First-principles data

According to r2SCAN+rVV10, monoclinic SrCa(O2)2 [C2/m, monoclinic] has a total magnetic moment per atom of 0.0 μB per atom. At the PET-OMat-S (machine-learned potential) level, tetragonal YSc4Ir5 [P4/mmm, tetragonal] shows a heat of formation of -1.0 eV atom⁻¹. According to r2SCAN+rVV10, Lu2Hf2O7 pyrochlore has a shear modulus μ of 104 GPa and a tensile modulus of 265 GPa. According to r2SCAN meta-GGA, orthorhombic Ca5Zn6 [Cmmm, orthorhombic] has a N_3d(E_F) of Ca in states/(eV·Ca atom) of 0.81 and a N_3d(E_F) of Zn in states/(eV·Zn atom) of 0.006.